Computed values

Task: estimate the r2SCAN+U result for Ni2Co3O8 (space group P-1).
Answer: unit cell volume 122.2 Å³ and number of atoms in the cell 13

Task: estimate the rVV10 result for Eu (space group Im-3m).
Answer: unit-cell volume 78.00 Å³, number of atoms in the cell 2 and volume per atom 39.00 Å³